Computed values

Crystal & Space group & Method & Result \\
\hline
LaIr6Ge3Si & P-6m2 & DFT-r2SCAN & interband imaginary permittivity ε″ at 3 eV 19; interband imaginary permittivity ε″ at 5 eV 11 \\
orthorhombic ordered Mg0.5Hg0.5S & Pmc2_1 & mBJ & hole effective mass (harmonic mean over directions) 0.789 m_e \\